Computed values

When CsAuTe (cesium gold telluride) (#51) is calculated with r2SCAN + SOC, the undoped Seebeck coefficient (900 K) is -434 μV/K.
When the AlN/Ga0.25Al0.75N heterojunction on a (10−10) AlN substrate is calculated with HSE06 + SOC, the electron barrier from the first layer into the second is -0.400 eV, the calculated first layer's gap is 5.635 eV and the calculated second layer's gap is 4.989 eV.
We ran r²SCAN on TiMnCo2Rh2Al2 (P-4m2) and found that its absorption of a small sphere in water (400 to 700 nm) is 8.9 μm²/μm³ and its absorption of a small sphere in water (700 to 1350 nm) is 3.5 μm²/μm³.
When Cu2SnSeS2 (#36) is calculated with r²SCAN, the absorption of a small sphere in water (400 to 700 nm) is 11 μm²/μm³ and the absorption of a small sphere in water (700 to 1350 nm) is 3.9 μm²/μm³.
When the Y-Pd-Cu-Ga compound Y2PdCu4Ga3 (#115) is calculated with r²SCAN, the unscreened plasma energy of free electrons is 5.00 eV, the least unscreened plasma energy over polarisations is 3.51 eV, the lowest plasmon is 13.91 eV, the plasmonic quality −ε1/ε2 at 633 nm is 1.4, the sunlight absorbed by an opaque piece is 29 % and the daylight through a 10 nm film is 45 %.
We ran r2SCAN with HSE06 band edges on sulfur incorporated on the phosphorus sublattice in Li4SrP2 (lithium strontium phosphide) (#166) (at the defect's most favorable μ limit) and found that its formation energy with Fermi level in mid gap is -0.12 eV.
When Al2Te3 (aluminum telluride) (#146) is calculated with r2SCAN+rVV10, the distance to the next valence band is 0.00 eV.
When the Pt-Hg-Zn compound PtHg2Zn3 (#123) is calculated with r²SCAN, the volume is 17.1 Å³/atom.
We ran GGA-PBEsol on vacancy-ordered double perovskite Cs2PtCl6 (#225) (at p = 2 GPa) and found that its lattice constant a is 9.792 Å, its density is 4.766 g/cm³, its mean distance to the nearest neighbour is 2.573 Å, its shortest distance from Pt to its first shell of neighbours is 2.319 Å, its longest distance from Pt to its first shell of neighbours is 2.319 Å and its change in volume is -11.03 %. Measurements on Cs2PtCl6 (Fm-3m) at ambient pressure find a density of 4.197 g/cm³. Measurements on Cs2PtCl6 (cubic, Fm-3m) at ambient pressure find a = 10.19 Å (powder X-ray diffraction).
When CaAgAs (P-62m) is calculated with r2SCAN + SOC (remark: The undoped crystal's own electrons and holes change the coefficient by 10 μV/K or more up to 10¹⁸ per cm³ at 300 K, up to 10¹⁹ at 600 K and up to 10¹⁹ at 900 K, and the second set's often at heavier doping and lower temperature too. Those values hang on the gap, and on giving electrons and holes the same relaxation time. r2SCAN usually makes a gap too narrow. HSE06 gives these bands a gap of 0.07 eV), the undoped conductivity over relaxation time (300 K) is 0.77 ×10¹⁸ per Ω m s, the undoped conductivity over relaxation time (600 K) is 2.4 ×10¹⁸ per Ω m s and the undoped conductivity over relaxation time (900 K) is 4.0 ×10¹⁸ per Ω m s.
We ran r²SCAN on LiAg3Ir2O6 (lithium silver iridium oxide) (#12) (temp. 300 K) and found that its median free path (heat carriers) is 18 nm, its median speed (heat carriers) is 2.1 km/s and its median lifetime (heat carriers) is 8.2 ps.
When ordered Ba0.25Ca0.75Se (#123) (temp. 300 K) is calculated with r2SCAN+rVV10, the frequency below which heat is carried (50%) is 47 cm-1 and the frequency below which heat is carried (90%) is 106 cm-1.